Computed values

r2SCAN gives HfZn₅ [P6̄2m] a R(450 nm) of 52 %, a R(550 nm) of 55 %, a R(633 nm) of 53 % and a R(650 nm) of 52 %.